Within DFT-r2SCAN, Ta2V3Si (tantalum vanadium silicide) (space group P63/mmc) is found to have a superconducting energy gap of 1.5 meV, a spread in the pairing gap Δ of 36 %, a λL of 78 nm, a superconducting coherence length of 21 nm, a Sommerfeld constant γ including the electron-phonon factor (1 + λ) of 22 mJ/(K² mol of formula units) and a density of states at the Fermi level for both spins of 0.86 per eV per atom.